According to r²SCAN+rVV10, Ir(111) on Mo-ended MoB2(0001) has an interfacial cleavage energy of 5.62 J m⁻², a W_adh (upper limit 2 × metal surface energy) of 5.62 J m⁻², a contact angle θ of 21 ° and an interface spacing of 2.27 Å.